Calculated properties

Compound & Space group & Method & Magnetic moment per formula unit [μB] \\
\hline
orthorhombic AgCa4Zn3 & Pmm2 & DFT (r2SCAN) & 0.00 \\
α-cesium lead chloride & - & r2SCAN+rVV10 & 0.00 \\